Computed values

compound & space group & functional & result \\
\hline
Cu$_3$Ga$_8$Ge$_4$ & C2 & PET-OMat-S (machine-learned potential) & cell volume V (30 atoms) 530.8 Å³ \\
PdAlCrO$_6$ & P4$_2$nm & r2SCAN & volume of the unit cell (Z = 2) 171.9 Å³; volume per atom 9.550 Å³ \\
HgGaAlTe$_2$Se$_2$ & C2 & r2SCAN+D3(BJ) & unit-cell volume 404.4 Å³; number of atoms in the cell 14 \\
NbVSe$_5$ & Pnma & r2SCAN & unit cell volume (28 atoms) 919.5 Å³; volume per atom 32.84 Å³ \\
L10 PtCd & - & r2SCAN+rVV10 & cell volume V (Z = 1) 33.60 Å³ \\
Tm$_2$MoO$_6$ & C2/c & r2SCAN & volume of the unit cell (Z = 8) 876.2 Å³ \\
LaBiO$_3$ & R$\bar{3}$ & r2SCAN & unit cell volume (hexagonal axes) 518.7 Å³; number of formula units Z 6 \\
In$_2$MoO$_6$ & P4$_2$/mnm & r2SCANh & unit cell volume 219.1 Å³; number of formula units Z 2 \\
TiAl & P$\bar{3}$m1 & PET-OMat-S (machine-learned potential) & cell volume V 67.28 Å³; number of atoms in the cell 4; volume per atom 16.82 Å³ \\
Pr2Zr2O5S2 & I4/mmm & MACE-MPA-0 (machine-learned potential) & volume of the conventional unit cell (Z = 2) 399.4 Å³; volume per atom 18.15 Å³ \\
MoGeSi & F222 & TM & unit cell volume 336.9 Å³; number of atoms in the cell 24; volume per atom 14.04 Å³ \\
Ca$_4$SnAs & P4/mmm & r2SCAN & unit cell volume (6 atoms) 191.1 Å³ \\
Ga$_3$P$_2$As & I$\bar{4}$m2 & LDA & unit-cell volume (12 atoms) 246.1 Å³ \\
NaCl-type CsBr & - & r2SCAN & conventional cell volume 392.4 Å³; number of atoms in the cell 8; volume per atom 49.05 Å³ \\
AuCu3-type YSn$_3$ & Pm$\bar{3}$m & r2SCAN & conventional cell volume 103.5 Å³; number of formula units Z 1 \\
TiVS$_2$ & P$\bar{3}$1m & PBEsol & unit cell volume 162.4 Å³; number of formula units Z 3 \\